At the DFT (r2SCAN) level, the neutral tungsten vacancy (VW) in W-Al compound WAl5 in P6322, #182 (at the W-rich extreme) shows a formation energy of 2.94 eV.
According to DFT (r2SCAN), Sc6Fe2Ag in Immm has a saturation magnetization of 0.042 T and a spin polarization of the density of states at the Fermi level of -32 %.
According to r²SCAN+rVV10, Cs2Rb2HgSb2 in R-3m has a mean Bader charge on cesium atoms of 0.70 e, a mean Bader charge on rubidium atoms of 0.74 e, a mean Bader charge on mercury atoms of -0.49 e and a mean Bader charge on antimony atoms of -1.19 e.
According to HSE06 + SOC, electrons in SrAg2SnSe4 in I222 has a Seebeck coefficient α for a doping density of 1e+18/cm³ at 300 K of -321 uV/K, a Seebeck coefficient α for a doping density of 1e+19/cm³ at 300 K of -143 uV/K and a Seebeck coefficient α for a doping density of 1e+20/cm³ at 300 K of -39 uV/K.
At the hybrid DFT (HSE06) level, the (001) surface plane of ordered Mg0.25Zn0.75S in Pm, #6 (terminated by ZnS over MgS, from the bulk band edges) shows a surface electron affinity (EA) of 3.60 eV.
At the DFT (r2SCAN) level, Ag2PtF8 (silver platinum fluoride) in C2/m, #12 shows an E(VB) − E(VB−1) in the spin channel of the valence-band maximum of 0.01 eV.
According to DFT (PBEsol), Sc3ZnC in P63/m has a lowest optical-branch frequency at the BZ center (negative for an imaginary mode) of 76.72 cm^-1.
According to r²SCAN+rVV10, the (112) surface plane of ZnCN2 in P42/mmc, #131 has a γ_surf of 0.73 J/m^2.
At the DFT (r2SCAN) level, AlIrO3 (aluminum iridium oxide) in P63/mmc, #194 shows a mass per unit volume of 8.92 g cm⁻³, a decomposition energy ΔEd (compound minus competing phases) of 124 meV per atom and an E_coh of 5.81 eV/atom.
At the r²SCAN+rVV10 with HSE06 band edges level, a chlorine substitutional on oxygen (Cl_O) in beta-V2O5 in P21/m, #11 (Wyckoff position 2e at (0.68, 0.25, 0.0)) (remark: further charges may be stable) shows a number of unpaired spins in charge state +1 of 0.00 and a number of unpaired spins in charge state 0 of 1.
According to r²SCAN+rVV10, Te0.63Sb0.23As0.07Ge0.07 glass (remark: a learned potential made the glass) has an average BEC of As of 0.89 e, an average BEC of Ge of 2.24 e, an average BEC of Sb of 3.60 e and an average BEC of Te of -1.65 e.
At the PET-OMat-S (machine-learned potential) level, the Ta-Nb-Zn-Ni compound TaNbZnNi in P4mm, #99 shows a lowest optical-branch frequency at the BZ center (negative for an imaginary mode) of 95.74 cm^-1.